D03-ordered triiron aluminide, ε_biax = +2.4% in the (111) plane
functional: LAK
electronic density of states near the Fermi level (within about 0.2 eV): 0.725 states/eV per atom
average vF: 3.517 10⁵ m/s
spin polarization near the Fermi level: -59.17 %
largest single-site spin moment (m_max): 2.926 μ_B
elastic strain energy: 11.07 meV per atom
half-trace of the in-plane stress tensor (compression negative): 6.259 GPa
observed: unstrained Fe3Al (Fm-3m): ordered moment 2.14 μB (for Fe, Fe I site)

Zr4GeAs7 [Pm]
functional: r2SCAN
K0: 117 GPa

FePd/a-SiO2 stack
functional: r2SCAN
remark: a learned potential made the glass
eWF: 4.475 eV
separated-electrode WF: 4.604 eV
unrelaxed W_sep: 0.540 J/m²

orthorhombic potassium niobate, ε_biax = -1.6% in the (010) plane
functional: PBEsol
lowest Γ-point phonon frequency excluding acoustic modes (imaginary reported as negative): 155.1 cm^-1
ε∞ (isotropic average): 5.545
n_avg (long-wavelength limit, mean over directions): 2.355
observed: unstrained KNbO3 (Amm2): electronic permittivity 4.69, refractive index 2.33 (at 633 nm)